r2SCAN+rVV10 predicts that K2U2Se5 [Cmce] has a U atomic magnetic moment μ(U) of 2.00 μB. r²SCAN gives CuAuF4 [I4/mcm] a Cu atomic magnetic moment μ(Cu) of 0.37 μB and an Au atomic magnetic moment μ(Au) of -0.23 μB.